[a model fitted to full electron-phonon transport (PBEsol, on bands fitted to HSE06's, with spin-orbit coupling)] sphalerite zinc telluride: p-type PF_max (averaged over directions, model fitted to full electron-phonon matrix elements) = 13 μW/(cm K²), maximum n-type power factor (direction-averaged, from a model fitted to full matrix elements) = 8.4 μW/(cm K²)